[PET-OMat-S (machine-learned potential)] Co₂FeAl intermetallic (Cmmm, #65): cell volume = 92.40 Å³, number of formula units Z = 2
[DFT-PBE] SnSiS (P4/nmm, #129) (remark: doubtful: it relaxed to a cell whose proportions differ from the given one's by over 8%): cell volume (6 atoms) = 134.6 Å³
[DFT (r2SCAN)] Cs2Ag2HgAs2 (C2/m): cell volume (14 atoms) = 562.2 Å³
[DFT (r2SCAN)] Ta₃Os intermetallic (Fm3̄m, #225): cell volume = 266.9 Å³, number of atoms in the cell = 16
[r2SCAN+rVV10] TlTe (P-62m): cell volume (12 atoms) = 466.2 Å³, volume per atom = 38.85 Å³
[r2SCAN+D3(BJ)] TiNbVW intermetallic (F4̄3m, #216): cell volume = 249.9 Å³, number of atoms in the cell = 16
[DFT (r2SCAN)] Ag₄C₂SO₅ (Pm, #6): cell volume = 166.9 Å³, number of atoms in the cell = 12
[r2SCAN+rVV10] HfTe₄ (hafnium telluride) (P4/mcc, #124): cell volume (10 atoms) = 313.0 Å³, volume per atom = 31.30 Å³
[DFT (r2SCAN)] RaBaSn₂O₆ (radium barium tin oxide) (Fm3̄m, #225): cell volume (Z = 4) = 574.4 Å³
[DFT (r2SCAN)] half-Heusler HfRhAs (F-43m): cell volume (12 atoms) = 220.8 Å³
[DFT (r2SCAN)] AuCu3-type lanthanum tristannide: cell volume = 110.1 Å³, number of atoms in the cell = 4, volume per atom = 27.53 Å³
[DFT-PBEsol] AlGaB₂As₄ (Ima2, #46): cell volume = 578.3 Å³, number of formula units Z = 4
[HSEsol] CdI2-type manganese diiodide: cell volume = 102.4 Å³, number of atoms in the cell = 3
[DFT-PBE] LiSrNbS4 (I-4): cell volume (Z = 2) = 354.8 Å³
[r2SCAN+rVV10] In₃Sb₂Te (Immm, #71): cell volume = 338.5 Å³, number of formula units Z = 2, volume per atom = 28.21 Å³
[PET-MAD-S 1.6 (machine-learned potential)] thorium monophosphide (Pm3̄m, #221): cell volume (2 atoms) = 45.18 Å³
[HSEsol] K16Bi7GaCl40 (Cm): cell volume (Z = 2) = 3453 Å³
[r2SCAN+rVV10] MgSiXe₄F₁₄ (I4, #79): cell volume (Z = 2) = 695.6 Å³
[DFT-PBEsol] lutetium orthoniobate (I4₁/amd, #141): cell volume (24 atoms) = 334.0 Å³
[DFT-PBE] TaBi₂SbO₈ (Pmmm, #47): cell volume = 175.6 Å³, number of formula units Z = 1
[DFT-PBEsol] CdAg₄As₂ (cadmium silver arsenide) (R3̄m, #166): cell volume (hexagonal axes) = 378.3 Å³, number of formula units Z = 3
[GFN1-xTB (tight binding)] SnSi₅ (tin silicide) (P3m1, #156): cell volume = 140.4 Å³, number of atoms in the cell = 6
[DFT-PBEsol] HfTiN (hafnium titanium nitride) (Pmn2₁, #31): cell volume (6 atoms) = 81.30 Å³
[WC] KCuH₃ (potassium copper hydride) (I4/mcm, #140): cell volume (Z = 4) = 222.7 Å³, volume per atom = 11.14 Å³
[rVV10] Tl₂TeBr₆ (P4/mnc, #128): cell volume (Z = 2) = 598.5 Å³
[DFT (LDA)] α-hafnium metal: cell volume = 41.43 Å³, number of atoms in the cell = 2, volume per atom = 20.72 Å³
[DFT-PBEsol] Fe₂Co₂Al intermetallic (R3̄m, #166): cell volume (hexagonal axes, 15 atoms) = 167.4 Å³
[DFT (LDA)] CaSi₂B₂O₈ (Pnma, #62): cell volume (52 atoms) = 526.8 Å³, volume per atom = 10.13 Å³
[DFT-PBEsol] Zr₂CSi (Pmn2₁, #31): cell volume = 120.8 Å³, number of formula units Z = 2, volume per atom = 15.10 Å³
[DFT-PBE] AlB2 (P6/mmm): cell volume = 25.79 Å³, number of formula units Z = 1
[DFT (LDA)] Sn₂STe (Pmn2₁, #31): cell volume (8 atoms) = 211.4 Å³
[DFT (r2SCAN)] Cs₂RbGaF₆ (cesium rubidium gallium fluoride) (Fm3̄m, #225): cell volume (40 atoms) = 767.2 Å³